HSE06 gives monoclinic Na2CuFeF7 (Cc) a calculated least direct gap of 4.04 eV.

r2SCAN predicts that KSmP2S6 (P21) (at 300 K) has a cubic forces at classical thermal displacements percent of harmonic of 17, a four phonon percent of heat carrying phonons scattering of 8 and a tunnelling percent of conductivity of 11.

r2SCAN predicts that cubic ScLaInSn (F-43m) has a density of states within about 0.2 eV of the Fermi level of 0.946 states/eV per atom, a mean Fermi velocity of 3.393 10⁵ m/s, a Drude plasma energy (mean over directions) of 4.009 eV and a resistivity times mean free path, ρλ (mean over directions) of 17.45 10⁻¹⁶ Ω m².

rVV10 gives monoclinic InSe (C2/m) (-0.75% (100) biaxial strain) (remark: doubtful: it relaxed to a cell whose proportions differ from the given one's by over 8%) a volume of 27.6 Å³/atom.